DFT results

We ran r²SCAN on Ti₇Al [#225] and found that its computed band gap E_g is 0.00 eV. We ran r2SCAN+rVV10 on AlC₃N₃Cl₆ [#2] and found that its computed band gap E_g is 3.04 eV. We ran DFT-LDA on Au5NiAs [P4/mmm] and found that its computed band gap E_g is 0.00 eV. We ran r²SCAN on Li4PtGaO6 [C2] and found that its computed band gap E_g is 0.00 eV. When CdMg₄Se₂Te₃ [#12] (under an applied pressure of 1.5 GPa) is calculated with HSEsol, the computed band gap E_g is 1.06 eV. When C₁₄H₁₈F₆N₂O₂ [#2] is calculated with r2SCAN+rVV10, the computed band gap E_g is 4.58 eV. When NaLaHg2Ti4O12 [Imm2] (no spin) is calculated with r2SCANh, the computed band gap E_g is 2.93 eV. We ran HSE on CsNiPu₂S₄ [#63] and found that its computed band gap E_g is 0.30 eV.